Simulation summary

Calculations on NiPt2Si2 (space group P-1) with r2SCAN yield a bulk modulus of 199 GPa.

Calculations on C10H13N5OS (space group C2) with HSE06 yield a calculated least direct gap of 4.07 eV and a calculated band gap with spin-orbit coupling of 3.98 eV.

With r2SCAN, we obtain for HfTiRh (space group P4/nmm) a quadrupole coupling size (Ti) of 4.96 MHz, a highest NQR line (Ti) of 1.06 MHz, a field gradient Vzz (Rh) of -0.92 ×10²¹ V/m² and a field gradient's asymmetry (Rh) of 0.00.

With r2SCAN, we obtain for AgMnIrO6 (space group P-31c) a log moment slope with log volume of 0.52 and a hydrostatic bulk modulus of 91.3 GPa.

With r2SCAN, we obtain for K<sub>3</sub>CuO<sub>2</sub> (space group P4<sub>1</sub>2<sub>1</sub>2) a volume of 20.1 Å³ per atom.

Calculations on LaY<sub>2</sub>Mg<sub>6</sub> (space group P6/mmm) with r2SCAN (remark: metallic, and in good metals electrons carry most of the heat) yield a bulk over shear modulus of 1.51, a longitudinal sound speed of 4.78 km/s, a transverse sound speed of 2.83 km/s, a mean sound speed of 3.14 km/s, a Debye temperature of 311 K and a minimum lattice thermal conductivity of 0.64 W/(m K).

Calculations on C26H28N6 (space group P-1) with HSE06 yield a calculated band gap of 4.49 eV.

With r2SCAN with HSE06 band edges, we obtain for the point defect N<sub>S</sub> in BaAgScS<sub>3</sub> (space group Pnma) (Wyckoff 4c, x = 0.41, y = 0.25, z = 0.07, in the chemical potential limit that most favors the defect) a formation energy with Fermi level in mid gap of 2.66 eV.

Calculations on Cmc21 Bi2SiO5(100) on Pa-3 PtP2(110) with r2SCAN+rVV10 with HSE06 band edges yield a valence offset (film less substrate) of -2.13 eV.

With r2SCAN, we obtain for Sr<sub>2</sub>PbV<sub>2</sub>O<sub>8</sub> (space group R3m) an energy above hull of 4 meV/atom, a cohesive energy of 5.73 eV/atom, a density of 5.50 g/cm³ and a formation energy with spin-orbit coupling of -2.744 eV/atom.

With r2SCAN, we obtain for KCdAu3(CN)6 (space group P312) a field gradient Vzz (K) of 0.63 ×10²¹ V/m², a field gradient's asymmetry (K) of 0.00, a quadrupole coupling size (K) of 0.924 MHz, a highest NQR line (K) of 0.462 MHz, a field gradient Vzz (Cd) of -1.07 ×10²¹ V/m² and a field gradient's asymmetry (Cd) of 0.00.

Calculations on ZnMoN<sub>2</sub> (space group P6<sub>3</sub>mc) with HSE06 yield a calculated band gap of 0.55 eV.

Calculations on SrAgAu<sub>2</sub>Al (space group I-4m2) with r2SCAN yield a plasma frequency of 5.52 eV, a rms Fermi velocity of 9.05 ×10⁵ m/s, a resistivity times mean free path of 15.0 ×10⁻¹⁶ Ω m², a lowest plasma frequency of 4.66 eV, a highest plasma frequency of 5.90 eV and a resistivity times mean free path along best axis of 13.0 ×10⁻¹⁶ Ω m².

Calculations on ordered WSe<sub>1.25</sub>Te<sub>0.75</sub> (space group Cm) (+3.6% [010] uniaxial strain, lateral dimensions fixed) with LDA yield a calculated smallest direct gap of 0.924 eV.

Calculations on CdNi<sub>2</sub>Ga (space group P4/mmm) with r2SCAN+rVV10 yield a formation energy of -0.21 eV per atom.

With r2SCAN+U, we obtain for AgMn(PO4)2 (space group C2/m) (remark: has imaginary modes; may be too low, without LO-TO splitting) a highest phonon frequency of 1147 cm-1.